Computed values

Compound, Symmetry, Functional, Result
BaCeN₂, P6₃/mmc, HSE, volume of the unit cell 144.4 Å³; number of atoms in the cell 8
MnP-type vanadium monosulfide, -, HISS, volume of the unit cell (8 atoms) 106.3 Å³
V₁₂WSn₃, Pmmm, r²SCAN, volume of the unit cell (Z = 1) 237.8 Å³
pyrite-type nickel diselenide, Pa3̄, optB88-vdW, volume of the unit cell (Z = 4) 211.8 Å³
Ca₂Pd₂Ag, C2/c, HSE, volume of the unit cell (Z = 4) 443.7 Å³
Pd₅Sn₇, I4mm, r²SCAN, volume of the unit cell (24 atoms) 505.9 Å³
Te₃Se₅, Pm3̄m, GGA-PBEsol, volume of the unit cell (8 atoms) 201.3 Å³
2H-silver, -, PET-OMat-S (machine-learned potential), volume of the unit cell 35.70 Å³; number of atoms in the cell 2
potassium hydride, P6₃/mmc, LDA, volume of the unit cell (4 atoms) 81.44 Å³
Nb5Sb, Cmmm, PET-MAD-S 1.6 (machine-learned potential), volume of the unit cell (Z = 2) 222.3 Å³
LaSc₂F₃At₆, Cm, r2SCAN+D3(BJ), volume of the unit cell 695.2 Å³; number of formula units Z 2
HfGe₂SiO₈, Pmmm, GGA-PBEsol, volume of the unit cell 118.8 Å³; number of formula units Z 1